DFT results

LiGaSnF₆ [Cm, monoclinic]
functional: DFT (r2SCAN)
net moment per formula unit: 0.00 μB

Mg2WBe3C4 [P-3m1]
functional: hybrid DFT (HSE06)
net moment per formula unit: 0.00 μB

Ta₂V₃Si [P6₃/mmc, hexagonal]
functional: DFT (PBEsol)
total magnetic moment per formula unit: 0.00 μB

PtICl [P1̄, triclinic]
functional: r²SCAN+rVV10
total magnetization per formula unit: 0.00 μB

Ga₃Al₂N₅ [P6₃mc, hexagonal]
functional: DFT (r2SCAN)
magnetic moment per formula unit: 0.00 μB

Cs₆InGaSb₄ [P2₁/m, monoclinic]
functional: DFT (r2SCAN)
total magnetization per formula unit: 0.00 μB

LaPdSn [P6̄2m, hexagonal]
functional: DFT (r2SCAN)
magnetic moment per formula unit: 0.00 μB

HfZr₂N₄ [Cmcm, orthorhombic]
functional: DFT (r2SCAN)
magnetic moment per formula unit: 0.00 μB